| Formula | Symmetry | Functional | Remark | Total magnetic moment [μB per formula unit] |
|---|---|---|---|---|
| Co6 Fe1 Pt1 | P4/mmm | SCAN | another spin order may be lower | 14.17 |
| In2 Li9 N5 | P-1 | DFT (r2SCAN) | - | 0.00 |
| Al6 Ba5 O14 | Cmc2_1 | hybrid DFT (HSE06) | - | 0.00 |
| Pt3 Sn2 | Ibam | DFT (r2SCAN) | - | 0.00 |
| In1 Mn2 Y2 | P4/mbm | DFT-PBE | another spin order may be lower | 5.17 |
| Cr1 Ir1 Se4 | P2_1/c | DFT (r2SCAN) | - | 1.51 |
| Cd1 S4 Yb2 | Fd-3m | vdW-DF2 | in its own antiferromagnetic order | 0.00 |
| YAlCl | P-3m1 | r2SCAN+rVV10 | - | 0.00 |
| Rh1 Sn2 Sr1 | Cmcm | r2SCAN+rVV10 | - | 0.00 |
| As2 O6 Sn1 | P-31m | DFT (r2SCAN) | - | 0.00 |
| Co2 Mn1 Pb3 | Cmmm | r2SCAN+rVV10 | another spin order may be lower | 7.22 |
| Bi1 Cu2 O4 | I4_1/a | DFT (r2SCAN) | - | 0.00 |
| Ta2FeSi2 | Immm | DFT (r2SCAN) | - | 1.67 |
| NaNO | C2/m | vdW-DF-cx | - | 0.00 |
| Fe1 Mn6 N2 Sn1 | Fm-3m | DFT (r2SCAN) | - | 22.29 |
| Si2 Y3 | P4/mbm | DFT (r2SCAN) | the magnetic order is undecided | 0.69 |
| L12 MnPd3 | Pm-3m | r2SCAN+rVV10 | other calculations of this phase find no net moment | 4.94 |
| Fe1 Ir2 O9 Sr3 | Cmcm | PBE+U | - | 0.00 |
| Co1 Zn1 Zr1 | Cmcm | DFT (r2SCAN) | the magnetic order is undecided | 0.00 |
| NiGa2O4 | I4/mmm | DFT-PBEsol | - | 0.38 |
| Co3 Cr3 O8 | R-3m | PBE+U | another spin order may be lower | 3.00 |
| wurtzite-stannite Cu2HgGeS4 | - | DFT (r2SCAN) | - | 0.00 |
| Magnéli phase tetravanadium heptoxide | - | DFT-PBEsol | - | 6.00 |
| lanthanum trifluoride | P-3c1 | DFT (r2SCAN) | - | 0.00 |